First-principles data

Calculations on Cd4Hf3SnO12 (space group P-1) (+1.5% uniaxial strain parallel to [001]) with DFT-r2SCAN yield a median photon energy of the optical transitions of 8.415 eV, a strain energy per atom of 2.110 meV per atom and a uniaxial stress (+ tensile, − compressive) of 3.805 GPa.
With HSE06+BSE, we obtain for CdGa2Te4 (space group P-42m) (on the lattice of MgGa2Te4) a median photon energy of the optical transitions of 3.814 eV.
With mBJ, we obtain for In5Ga3N8 (space group C222) a median photon energy of the optical transitions of 6.583 eV.
Calculations on Cd5Hg3S8 (space group P3m1) (12% unlike-species pairs, P3m1 ordering) with DFT-PBEsol yield a median photon energy of the optical transitions of 4.158 eV and an energy difference ΔE with respect to the P3m1 arrangement having 25% dissimilar-atom pairs of -0.532 meV per atom.
Calculations on RbKCu2C4 (space group P-4m2) (1 + 1 superlattice) with DFT-r2SCAN yield a median photon energy of the optical transitions of 4.392 eV.
Calculations on NaZrPO5 (space group C2/c) with DFT-PBEsol yield a median photon energy of the optical transitions of 9.424 eV.
Calculations on SrBi2S4 (space group Cmcm) with DFT-r2SCAN yield a median photon energy of the optical transitions of 3.763 eV.
With DFT-r2SCAN, we obtain for MgZn3Hf4N8 (space group C2) a median photon energy of the optical transitions of 6.573 eV and a ZnHfN2–MgHfN2 mixing energy (I-42d endmembers as reference) of 0.559 meV per atom.
Calculations on MgCd3O4 (space group I4/mmm) with HSE06+BSE yield a median photon energy of the optical transitions of 6.025 eV.
Calculations on Cd5BeSSe5 (space group P3m1) with DFT-r2SCAN yield a median photon energy of the optical transitions of 5.602 eV.
Calculations on CS2 (space group Cmce) with rev-vdW-DF2 yield a median photon energy of the optical transitions of 3.934 eV.
With rev-vdW-DF2, we obtain for Sb2O3 (space group C2/m) a median photon energy of the optical transitions of 4.809 eV.